Computed values

crystal & symmetry & case & functional & remark & result \\
\hline
Ba$_{4}$P & #43 & - & r²SCAN+rVV10 & - & elastic modulus c$_{11}$ 28.2 GPa; elastic modulus c$_{12}$ 4.7 GPa; elastic modulus c$_{13}$ 6.8 GPa; elastic modulus c$_{22}$ 25.1 GPa; elastic modulus c$_{23}$ 10.2 GPa; elastic modulus c$_{33}$ 21.1 GPa \\
Ti2VTe4 & Cm & - & r²SCAN + spin-orbit coupling & - & orbital moment per V atom for M ∥ [0.57 1 0.34] -0.006 Bohr magnetons; orbital moment per V atom for M ∥ [−0.20 1 −0.40] -0.003 Bohr magnetons \\
Pd$_{2}$Mg$_{2}$Sc$_{3}$ & #12 & - & r²SCAN & metallic, and in good metals electrons carry most of the heat & Pugh's ratio B/G 2.30; longitudinal speed of sound 4.83 km s⁻¹; transverse sound velocity 2.54 km s⁻¹; Debye sound velocity v$_{D}$ 2.84 km s⁻¹; Debye temperature T$_{D}$ 307 K; lower limit of lattice thermal conductivity 0.73 W/(m K) \\
NbVCP & P-6m2 & - & r²SCAN & - & mean Nb Bader volume 11.8 Å^3; mean V Bader volume 8.5 Å^3; mean C Bader volume 11.4 Å^3; mean P Bader volume 17.7 Å^3 \\
Sn$_{2}$Sc & #141 & - & r²SCAN & - & mean atomic volume 23.5 Å3/atom \\
RbNbTeO6 & Imma & - & r²SCAN shifted to the HSE06 gap & - & refractive index for 589 nm light polarised parallel to the a-axis 1.93; n (E ∥ b, λ = 589 nm) 2.07; refractive index n$_{c}$ at 589 nm 1.98 \\
IrRuCaC$_{2}$ & #119 & - & r²SCAN & - & magnitude of e²qQ/h at the Ru site 104 MHz; highest nuclear quadrupole resonance frequency of ruthenium 31.2 MHz; V$_{zz}$(C) -0.43 ×10²¹ V/m² \\
Ba2H3I & P-3m1 & (10-11) surface & r²SCAN & may be polar & surface energy 0.49 J/m² \\
Pt2SnS6 & C2/m & Sb on Sn's site & HSE06 & - & ε(+1/0) − E$_{v}$ 1.47 eV; E$_{c}$ − ε(+1/0) 0.46 eV; ε(0/-1) − E$_{v}$ 1.91 eV; E$_{c}$ − ε(0/-1) 0.01 eV \\
Cr2NiPt5 & Pbam & - & r²SCAN + spin-orbit coupling & - & anisotropy constant K 1.98 MJ/m³; magnetic anisotropy energy (MAE) 0.47 meV per magnetic atom; magnetocrystalline anisotropy field μ₀H_A 11 T; dimensionless magnetic hardness (κ) 3.36; upper bound on (BH)_max 44 kJ/m³; spin magnetization μ₀M 0.47 T \\
MgSeO$_{4}$ & #62 & p-type carriers & r²SCAN + spin-orbit coupling & - & 300 K Seebeck coefficient when doped to 1e+18 carriers per cubic centimeter 680 μV/K; 300 K Seebeck coefficient when doped to 1e+19 carriers per cubic centimeter 482 μV/K; 300 K Seebeck coefficient when doped to 1e+20 carriers per cubic centimeter 288 μV/K; 300 K Seebeck coefficient when doped to 1e+21 carriers per cubic centimeter 115 μV/K \\
beta-SnF$_{2}$ & - & - & r²SCAN shifted to the HSE06 gap & - & direct-transition absorption onset at α = 1 × 10⁴ cm⁻¹ 4.91 eV; calculated E$_{onset}$ − E$_{g}$ 0.70 eV; direct-transition absorption onset at α = 10 × 10⁴ cm⁻¹ 4.94 eV; linear absorption coefficient (direct transitions, 589 nm) 0.00 per μm; ideal solar cell efficiency for a 0.5 μm thick absorber with direct absorption only 0.0 % \\
Ba$_{2}$P$_{2}$S$_{6}$ & #14 & S-site As, crystallographic site 4e, x/a = 0.31, y/b = 0.53, z/c = 0.25 & r²SCAN+rVV10 with HSE06 band edges & - & unpaired electron number in the q = +3 state 0.00; unpaired electron number in the q = +2 state 1; unpaired electron number in the q = +1 state 0.00; unpaired electron number in the q = 0 state 1; unpaired electron number in the q = -1 state 0.00 \\
Ag2BeSnS4 & I-42m & - & r²SCAN & - & electron polaron coupling constant α 0.399; polaron binding energy for electrons 15 meV; polaron effective mass m*$_{p}$ (electron) 0.22 m0; Fröhlich α (holes) 0.787; polaron binding energy E$_{p}$ (holes) 29 meV; effective mass of the hole polaron 0.95 m0 \\
a-Si$_{0.51}$Ca$_{0.49}$O$_{0.99}$N$_{0.35}$ & - & - & r²SCAN+rVV10 & a learned potential made the glass & ρ 2.90 g/cm³ \\
Fm-3m TaC(100) on P-6m2 WC(10-10) & - & - & r²SCAN+rVV10 & - & work of separation (WoS) 2.76 J/m²; smallest cross-interface atomic separation 1.54 Å; contact potential difference Φ(film) − Φ(substrate) -1.72 eV \\